Simulation summary

Boltzmann equation in r2SCAN, with S's mass set to 127.6 predicts that stannite ZnCu2GeS4 (temperature: 300, mass of: S, mass: 127.6) has an average lattice thermal conductivity at 300 K (BTE, r2SCAN) with the atomic mass of one element changed of 8.76 W/(m K), a phonon thermal conductivity κph in the highest-κ direction at 300 K, from the Boltzmann equation with r2SCAN and a modified mass for one element of 9.31 W/(m K), a minimum over directions of the lattice thermal conductivity κl at 300 K from r2SCAN Boltzmann transport with mass substitution on one element of 7.68 W/(m K), a lattice thermal conductivity anisotropy κ_max/κ_min at 300 K with one element's mass changed (BTE, r2SCAN) of 1.21, a r2SCAN BTE isotope-pure κph at T = 300 K, averaged over directions, with one element assigned a different mass of 8.89 W/(m K) and a mean fractional linewidth ⟨Γ/ω⟩ at T = 300 K from the phonon BTE (r2SCAN, one element assigned a different mass) of 1.35 %.